Calculated properties

| crystal | symmetry | system | functional | result |
|---|---|---|---|---|
| Lu2Co2O7 | Fd-3m | - | r²SCAN | mean atomic volume 10.4 Å³/atom |
| NiP₂S₆ | C2 | absolute temperature 300 K | r2SCAN+rVV10 | phononic part of the thermal conductivity for heat flow along the crystallographic a axis 12 W/(m·K); κ_lat (b axis) 11 W/(m·K); lattice thermal conductivity along the c axis 3.2 W/(m·K) |
| Ba₂GeS₃F₂ | Pnma | - | r²SCAN | avg. Bader charge (Ba) 1.62 e; avg. Bader charge (Ge) 1.43 e; avg. Bader charge (S) -0.99 e; avg. Bader charge (F) -0.85 e |
| MnFeCl5 | C2/c | - | HSE06 | largest absolute integrated magnetization in any Mn atomic sphere 4.40 Bohr magnetons; largest absolute integrated magnetization in any Fe atomic sphere 3.91 Bohr magnetons; largest absolute integrated magnetization in any Cl atomic sphere 0.12 Bohr magnetons |
| Sc₂C (discandium carbide) | P3̄m1 | (0001) plane strained biaxially by +1% | LDA | softest optical mode frequency at q = 0 (negative if unstable) 213.8 cm⁻¹ |
| Sr₂YWO₆ | C2/m | - | r2SCAN+U | avg. Bader charge (Sr) 1.62 e; avg. Bader charge (Y) 2.20 e; avg. Bader charge (W) 2.87 e; avg. Bader charge (O) -1.39 e |
| LiTlHPO₃ | C2 | - | r2SCAN+rVV10 | EFG tensor eigenvalue V_zz for H 1.64 ×10²¹ V/m²; H-site field-gradient asymmetry parameter 0.01; absolute value of the nuclear quadrupole coupling constant of hydrogen 0.113 MHz; maximum hydrogen nuclear quadrupole resonance (NQR) frequency 0.085 MHz; EFG tensor eigenvalue V_zz for P 0.45 ×10²¹ V/m²; P-site field-gradient asymmetry parameter 0.37 |
| ordered Mg₀.₅Hg₀.₅Se | P3m1 | - | HSE06 + SOC | a-axis Seebeck coefficient α_a (undoped, T = 600 K) -590 μV/K; a-axis Seebeck coefficient α_a (undoped, T = 900 K) -404 μV/K; thermopower S (undoped, c direction, 600 K) -863 μV/K; thermopower S (undoped, c direction, 900 K) -591 μV/K |